Simulation summary

With GGA-PBEsol, we obtain for CaNiSi2 [R-3m] an electron-phonon resistivity at 300 K of 13 μΩ·cm. With r²SCAN, we obtain for BaSrZn2 [P4/mmm] an unscreened free-electron (Drude) plasma energy of 4.51 eV, a smallest principal Drude plasma energy ħω_p of 4.38 eV, a lowest plasmon energy ħω_pl of 8.86 eV, a Q_LSP (−ε′/ε″) at 633 nm of 0.62, a solar absorptance of an opaque sample of 33 % and a daylight transmission at 10 nm thickness of 37 %. With HSE, we obtain for B8O3S6 [P321] a calculated direct band gap of 3.93 eV. With r²SCAN with spin–orbit coupling, we obtain for Ba3TeS2 [P-3m1] a 900 K thermoelectric power (TEP) without doping of -645 μV K⁻¹. With r²SCAN+rVV10, we obtain for a-In0.5Ga0.31W0.19O1.785 (remark: a learned potential made the glass) an average Ga Born effective charge Z* of 3.01 e, an average In Born effective charge Z* of 3.42 e, an average O Born effective charge Z* of -2.07 e and an average W Born effective charge Z* of 5.51 e. With BLYP, we obtain for a neutral V_O center (4-fold site) in AgPd2AuO4 [P2/m] (24-atom cell, from the pure elements) (remark: doubtful: it includes the strain energy of another functional's geometry) an E_form of 1.1 eV. Calculations on Ba4TeSe3 [Pmmm] with r²SCAN+rVV10 yield an E_hull of 19 meV per atom, a cohesion energy of 4.75 eV/atom, a density ρ of 5.01 g/cc and a heat of formation with spin-orbit effects included of -2.304 eV/atom. Calculations on Cs2Ag [P21/m] with r²SCAN yield a cell volume per atom of 66 A^3/atom.